DFT results

* CsPd2Sb2 (#12): r2SCAN volume of the unit cell 307.0 Å³, number of formula units Z 2
* Al4GaN5 (#166): r2SCAN+D3(BJ) unit cell volume (hexagonal axes) 251.1 Å³, number of formula units Z 3
* K2Ag2Cd2Se3S (#1): r2SCAN unit-cell volume 285.1 Å³, number of formula units Z 1, volume per atom 28.51 Å³
* Y2TeO6 (#19): HSE06 volume of the unit cell (36 atoms) 472.7 Å³, volume per atom 13.13 Å³
* Li2ZnSi (#216): PBEsol unit cell volume 213.6 Å³, number of atoms in the cell 16
* ordered Hg0.75Zn0.25S (#215): r2SCAN+rVV10 volume of the conventional unit cell (8 atoms) 190.9 Å³
* NaGaGeS4 (#14): r2SCAN+rVV10 cell volume V 680.4 Å³, number of atoms in the cell 28
* Zn2PbO4 (#65): HSE06 unit cell volume 176.2 Å³, number of atoms in the cell 14
* Sn4Ge3Si5 (#8): LDA cell volume 638.9 Å³, number of formula units Z 2
* C5H5AgN2O2 (#14): r2SCAN+rVV10 conventional cell volume (Z = 4) 564.0 Å³, volume per atom 9.400 Å³
* NbNi15Al4 (P4/mmm): r2SCAN volume of the unit cell (20 atoms) 223.4 Å³, volume per atom 11.17 Å³
* In4P2AsSb (P-42m): PBEsol conventional cell volume 226.3 Å³, number of formula units Z 1, volume per atom 28.29 Å³
* ErCoGe (#62): r2SCAN cell volume (12 atoms) 206.4 Å³
* NbTe2Br2 (#2): r2SCAN+D3(BJ)-ATM unit cell volume 298.3 Å³, number of formula units Z 2
* SnSi3O8 (Cmmm): r2SCAN conventional cell volume 211.1 Å³, number of formula units Z 2
* ordered Ta0.25Nb0.75 (#63): BEEF-vdW volume of the unit cell (16 atoms) 291.4 Å³